Computed values

monoclinic NbAlO4 (space group #13) by hybrid DFT (HSE06) => computed band gap 4.75 eV
La2GaTe (space group P4/mmm) by DFT (r2SCAN) => volume 32.9 Å³ per atom
Zr0.975Ge0.025O2 (space group #14), randomly substituted solid solution by hybrid DFT (HSE06) => gaps to the conduction edge at other points (near k = (0.45, 0, 0.14)) 5.11 eV
orthorhombic Pt2La3Ca (space group #26), neutral La monovacancy (site 1 of 3), 24-atom cell by hybrid DFT (HSE06) => density of states within about 0.4 eV of the Fermi level 0.730 states/eV per atom